Calculated properties

- Eu1 Pt1 (P6_3/mmc): DFT-r2SCAN unit cell volume (4 atoms) 102.6 Å³
- Ba2NiGe3 (Fmmm): DFT-r2SCAN unit cell volume (Z = 8) 1260 Å³
- Ga2SeS (P3m1): PET-OMAD-S+D3(BJ) (machine-learned potential) unit cell volume (8 atoms) 171.8 Å³
- ZrIrCo5Ge6 (Cmm2): PET-OMat-S (machine-learned potential) unit cell volume (Z = 2) 358.7 Å³
- As1 Ca2 Mg2 Sb3 Sr2 (Cm): DFT-r2SCAN unit cell volume 614.5 Å³, number of formula units Z 2, volume per atom 30.73 Å³
- Ca2 Ni3 O5 (Immm): PBE+U unit cell volume 231.8 Å³, number of formula units Z 2
- Cl4 Cr1 K2 (P2_1/c): r²SCAN+rVV10 unit cell volume (Z = 2) 375.6 Å³
- Cl4 Cs2 In1 Na1 (P2/m): DFT-PBEsol unit cell volume (Z = 1) 266.1 Å³
- Ce1 N2 Sr1 (R-3m): DFT-r2SCAN unit cell volume (hexagonal axes) 205.7 Å³, number of atoms in the cell 12, volume per atom 17.14 Å³
- Al1 As1 In2 P2 (P3m1): BEEF-vdW unit cell volume 307.7 Å³, number of atoms in the cell 12
- ordered W0.5Mo0.5 (Cmme): EAM (force field) unit cell volume (8 atoms) 126.2 Å³
- VW2C2N (Amm2): PET-OMAD-S (machine-learned potential) unit cell volume 116.6 Å³, number of formula units Z 2
- Ga2 Li3 Ni3 (Pmmm): DFT-r2SCAN unit cell volume (8 atoms) 94.70 Å³
- Ag2 Al6 Mo1 Ni1 (Amm2): PET-MAD-S 1.6 (machine-learned potential) unit cell volume 300.7 Å³, number of atoms in the cell 20
- Co1 Ni1 Pt1 Si3 (R3m): r²SCAN+rVV10 unit cell volume (hexagonal axes, 18 atoms) 240.9 Å³
- F2 I4 Na3 Sc1 (I4/mmm): DFT-PBE unit cell volume 894.8 Å³, number of formula units Z 2, volume per atom 44.74 Å³
- Au5 Cu1 (P-62m): DFT (LDA) unit cell volume (Z = 1) 95.12 Å³, volume per atom 15.85 Å³
- La2CoNiO6 (R-3): DFT-PBEsol (remark: doubtful) unit cell volume (hexagonal axes) 329.4 Å³, number of formula units Z 3, volume per atom 10.98 Å³
- Hg1 Mg1 Se1 Te1 (R3m): DFT-r2SCAN unit cell volume (hexagonal axes, 12 atoms) 372.3 Å³, volume per atom 31.03 Å³
- S1 Sb3 Sc4 (Cmmm): DFT-PBEsol unit cell volume (Z = 2) 361.4 Å³
- Mg3 S1 Se2 Te1 Zn1 (Amm2): vdW-DF2 unit cell volume 449.7 Å³, number of formula units Z 2
- Li1 O3 U1 (R3c): DFT-r2SCAN unit cell volume (hexagonal axes, Z = 6) 382.8 Å³, volume per atom 12.76 Å³
- PdNi4 (I4/m): DFT-r2SCAN unit cell volume 115.0 Å³, number of atoms in the cell 10, volume per atom 11.50 Å³
- F7 Ga1 Pd1 (C222_1): r²SCAN+rVV10 unit cell volume (Z = 4) 401.8 Å³
- Si1 Sr1 Zn1 (P6_3/mmc): DFT-HSE06 unit cell volume 144.7 Å³, number of atoms in the cell 6
- Bi1 Li2 S6 Sb1 (R-3): PET-OMat-S (machine-learned potential) unit cell volume (hexagonal axes, 30 atoms) 679.0 Å³
- Ta1 W1 (Pm-3m): DFT (LDA) unit cell volume (Z = 1) 32.38 Å³
- Ba1 O6 Sr1 Ti2 (Fm-3m): SevenNet-l3i5+D3(BJ) (machine-learned potential) unit cell volume 498.4 Å³, number of atoms in the cell 40
- In1 O24 Rh5 V6 (C2/m): DFT (LDA) unit cell volume (72 atoms) 848.9 Å³
- Ba3OSe2 (P-3m1): DFT-HSE06 unit cell volume (6 atoms) 183.2 Å³
- Mn1 O3 Sb1 (I4mm): rev-vdW-DF2 unit cell volume (10 atoms) 123.2 Å³, volume per atom 12.32 Å³
- Cl1 H1 Na2 O1 (P2_1/m): DFT-r2SCAN unit cell volume (Z = 2) 150.6 Å³